compound & space group & case & functional & remark & result \\
\hline
Li2Mo3Te4 & R3 & - & r2SCAN+rVV10 & - & mass per unit volume 6.58 g/cm³; energy above the convex hull of competing phases 54 meV/atom; cohesive energy (E_coh) 4.00 eV atom⁻¹ \\
Au5Zn4In & P4/mmm & - & DFT-r2SCAN & - & λ_dip (reflectance) 550 nm; reflectance at the dip 76 % \\
Li4TaNb3O12 & R3, rhombohedral & - & DFT-r2SCAN & - & convex hull distance ΔE_hull 1 meV/atom; cohesive energy (E_coh) 6.22 eV atom⁻¹; mass per unit volume 5.34 g/cm³; formation energy E_f calculated with spin–orbit coupling (SOC) -2.832 eV atom⁻¹; atomisation energy per atom including spin-orbit effects 6.18 eV atom⁻¹ \\
BiScTeO6 & P-31c, trigonal & valence-band holes & r2SCAN + SOC & - & maximum PF/τ at 300 K with a Seebeck coefficient of at least 100 μV/K in magnitude 3.1 ×10¹⁰ W/(m K² s) \\
FrAu2CuSe2 & C2/m & +2% uniaxial strain along [010] & DFT-PBEsol & without LO-TO splitting & top zone-centre optical mode 305 cm^-1 \\
Ba3RuO5 & C2/m & - & DFT-r2SCAN & - & mass per unit volume 6.57 g/cm³; energy above the convex hull of competing phases -5 meV/atom; cohesive energy (E_coh) 5.36 eV atom⁻¹; D(EF) 0.13 per eV per atom \\
Ba2CaC6O6N6 & R-3, rhombohedral & neutral point defect Vac_Ca, Ca-rich & DFT-r2SCAN & - & E_f (unrelaxed) 11.57 eV; Δμ_tot 2 μB \\
Cu2CdGeS4 (copper cadmium germanium sulfide) & I-42m, tetragonal & - & DFT-r2SCAN & - & E_f -0.54 eV atom⁻¹ \\
TlP2 & P2_1/c, monoclinic & - & r2SCAN+rVV10 & - & energy separation between the two highest valence bands 0.16 eV \\
Ba3CaGe2 & Ibam, orthorhombic & - & HSE06 + SOC & - & c-axis electrical conductivity per relaxation time σ/τ of the undoped material at 300 K 0.0024 ×10¹⁸ per Ω m s; c-axis electrical conductivity per relaxation time σ/τ of the undoped material at 600 K 0.15 ×10¹⁸ per Ω m s; c-axis electrical conductivity per relaxation time σ/τ of the undoped material at 900 K 0.78 ×10¹⁸ per Ω m s \\
LiFeGa2 & Fm-3m, cubic & double counting: fixed, bands: r2scan, kelvin: 600 & r2SCAN+DMFT at 600 K with a fixed double counting, paramagnetic & - & band gap of the paramagnetic state from DMFT 0.0 eV; maximum persistent local moment μ_loc (one Cartesian component, paramagnetic DMFT) 1.21 μB; largest instantaneous local magnetic moment along one axis from DMFT 2.05 μB \\
Li2Fe(CO3)2 & P21/c & - & r2SCAN+U shifted to the HSE06 gap & - & threshold energy for direct absorption of 1 per micrometer 5.67 eV; computed excess of the optical onset over the energy gap 1.42 eV; threshold energy for direct absorption of 10 per micrometer 6.59 eV; α_direct at λ = 589 nm 0.00 per μm; η_max of an ideal 0.5 μm thick solar cell (direct transitions only) 0.0 % \\
Ca2Mg(PO4)2·2H2O & P-1, triclinic & point defect Vac_H, on the 2i (0.08, 0.17, 0.68) site & DD-RSH-CAM & - & donor level (+/0) above Ev 2.58 eV; donor level (+/0) below Ec 7.33 eV; acceptor level (0/-) above Ev 3.49 eV; acceptor level (0/-) below Ec 6.42 eV \\
Li impurity in Ag & - & - & DFT-r2SCAN & - & concentration derivative of the stacking fault energy -0.189 mJ/m² per at.%; SFE of the solute-free matrix 18.212 mJ/m²; solute misfit volume -2.416 Å^3 \\
Ba2PdGa7 & P-4m2, tetragonal & - & DFT-r2SCAN & - & real permittivity ε′ at 633 nm -3.9; dielectric loss factor ε″ at 633 nm wavelength 27 \\
BaCrAsO6 & P312 & - & r2SCAN+U shifted to the HSE06 gap & - & computed excess of the optical onset over the energy gap 0.07 eV; threshold energy for direct absorption of 10 per micrometer 3.43 eV; α_direct at λ = 589 nm 0.00 per μm; η_max of an ideal 0.5 μm thick solar cell (direct transitions only) 8.3 % \\